First-principles data

With r2SCAN meta-GGA, we obtain for orthorhombic NbTiZr$_2$HfN$_5$ [Imm2] a volume of the conventional unit cell of 224.4 Å³ and a number of formula units Z of 2.